Calculated properties

Calculations on hole-type charge carriers in Be2TeS (No. 122) with HSE06 + spin-orbit coupling yield a highest power factor over relaxation time (300 K) of 8.9 ×10¹⁰ W/(m K² s), a highest power factor over relaxation time (600 K) of 29 ×10¹⁰ W/(m K² s) and a highest power factor over relaxation time (900 K) of 50 ×10¹⁰ W/(m K² s).
With r2SCAN+U, we obtain for CsNp(AsO4)2 (P-3) an energy above hull of 6 meV/atom and a density of 4.72 g/cm³.
With r2SCAN+rVV10, we obtain for C4H10N4O6 (No. 14) a mean electron mass of 10.00 electron masses.
Calculations on Cs3Hf2P5S18 (Cc) with r2SCAN+rVV10 yield an energy above hull of 0.0 meV/atom, a cohesive energy of 4.11 eV/atom, a density of 3.16 g/cm³ and a formation energy with spin-orbit coupling of -0.940 eV/atom.